First-principles data

formula  symmetry  theory  result
RhSbTe  Pnma, No. 62  DFT (r2SCAN)  cell volume (Z = 4) 289.0 Å³
Fe2RuSn3  Imma, No. 74  DFT (PBEsol)  unit cell volume (24 atoms) 431.5 Å³; volume per atom 17.98 Å³
NaBrO2  C2/c, No. 15  DFT (r2SCAN)  unit cell volume 248.2 Å³; number of atoms in the cell 16; volume per atom 15.51 Å³
MgIn2  Cmmm, No. 65  DFT (r2SCAN)  unit cell volume (6 atoms) 145.5 Å³
YAl3N4  Pmmm, No. 47  DFT (PBEsol)  conventional cell volume 80.38 Å³; number of atoms in the cell 8
Cs2CaCl2I2  I4/mmm, No. 139  DFT (r2SCAN)  unit cell volume (14 atoms) 576.4 Å³; volume per atom 41.17 Å³
CaFe2Ge2  I4/mmm, No. 139  DFT (r2SCAN)  conventional cell volume 170.3 Å³; number of formula units Z 2
Sc2Pt8P  P4/mmm, No. 123  N12  cell volume V (Z = 1) 169.3 Å³; volume per atom 15.39 Å³
CsCl-type HfCo  -  DFT (r2SCAN)  conventional cell volume 31.82 Å³; number of atoms in the cell 2
PtAu3  P4/mmm, No. 123  DFT (PBEsol)  conventional cell volume 65.87 Å³; number of atoms in the cell 4
Hf5NbC3  P31m  SCAN+rVV10  cell volume V (9 atoms) 140.4 Å³; volume per atom 15.60 Å³
TbGa3  P63/mmc, No. 194  DFT (r2SCAN)  unit cell volume 153.3 Å³; number of atoms in the cell 8
CaAl2O4  P63mc, No. 186  DFT (r2SCAN)  conventional cell volume 786.7 Å³; number of atoms in the cell 42
beta-cristobalite SiO2  Fd-3m, No. 227  PET-MAD-S 1.6 (machine-learned potential)  volume of the conventional unit cell 405.5 Å³; number of atoms in the cell 24; volume per atom 16.90 Å³
monazite-type PrVO4  -  r²SCAN+U  volume of the conventional unit cell 327.1 Å³; number of formula units Z 4
K2PdTe2  Immm  r²SCAN+rVV10  unit cell volume 319.1 Å³; number of atoms in the cell 10